Formula & Space group & Theory & Result \\
\hline
Sr7Sn23Sb2O32 & P1 & HSE06 & unit cell volume (64 atoms) 1214 Å³ \\
Na₃Hg₂ & P4₂/mnm & PBE & unit-cell volume 569.2 Å³; number of atoms in the cell 20; volume per atom 28.46 Å³ \\
MgZn₂Cd₃O₆ & Cm & PBE & conventional cell volume 345.3 Å³; number of atoms in the cell 24; volume per atom 14.39 Å³ \\
PbMgF₆ & Fm3̄m & r²SCAN & unit cell volume (32 atoms) 527.0 Å³ \\
ordered K₀.₅Li₁.₅USe₃ & C2/m & r2SCAN+rVV10 & unit cell volume 611.0 Å³; number of atoms in the cell 24 \\
ordered Mg₀.₅Hg₀.₅Te & I4̄2d & PBEsol & unit cell volume (16 atoms) 542.4 Å³ \\
Ba₂Os₃O₈ & C2/m & PBEsol & conventional cell volume (26 atoms) 387.3 Å³; volume per atom 14.90 Å³ \\
LaNi2Ge2 & I4/mmm & r²SCAN & unit-cell volume 173.3 Å³; number of atoms in the cell 10 \\
NbReSe2Te2 & P3m1 & vdW-DF & unit cell volume (6 atoms) 161.6 Å³ \\
Li₂ScAsSe₄ & P2/m & r²SCAN & volume of the conventional unit cell 165.3 Å³; number of formula units Z 1 \\
MnNiGe4 & P4/mmm & BEEF-vdW & volume of the unit cell 98.42 Å³; number of formula units Z 1; volume per atom 16.40 Å³ \\
ordered Na₀.₅Li₀.₅RuSe₃ & C2 & r²SCAN & conventional cell volume 426.2 Å³; number of atoms in the cell 20; volume per atom 21.31 Å³ \\
Na₂BaMg(PO₄)₂ & P3̄ & r²SCAN & unit cell volume (Z = 1) 169.4 Å³ \\
CsK₂PdF₅ & P4/mbm & r2SCAN+rVV10 & cell volume 322.4 Å³; number of atoms in the cell 18 \\
Ta₂Cr₃Co & R3̄m & MACE-MPA-0 (machine-learned potential) & cell volume (hexagonal axes, Z = 3) 244.9 Å³ \\
GaAl4N2As3 & I-4m2 & PBEsol & unit cell volume 335.5 Å³; number of formula units Z 2 \\
AuCu₂In & P3̄m1 & PET-MAD-S 1.6 (machine-learned potential) & volume of the unit cell 64.58 Å³; number of atoms in the cell 4 \\
LiCd₅O₃F₅ & R3m & SevenNet-0 (machine-learned potential) & conventional cell volume (hexagonal axes, Z = 3) 658.4 Å³ \\
HfGeTe₄ & Pmn2₁ & r²SCAN & conventional cell volume (Z = 2) 396.7 Å³; volume per atom 33.06 Å³ \\
Mg2Ge3O8 & R-3m & HSE06 & unit cell volume (hexagonal axes, Z = 3) 397.8 Å³ \\
A-type scandium oxide & - & PET-OMAD-S (machine-learned potential) & conventional cell volume 54.11 Å³; number of atoms in the cell 5 \\
Ag₅CuSn₂ & Pmm2 & MACE-MPA-0 (machine-learned potential) & unit-cell volume (8 atoms) 149.1 Å³ \\
SiGe₇ & P4̄m2 & r²SCAN & cell volume V 179.4 Å³; number of formula units Z 1; volume per atom 22.43 Å³ \\
RuPd2Al3 & P4/mmm & PBEsol & conventional cell volume (Z = 1) 82.28 Å³ \\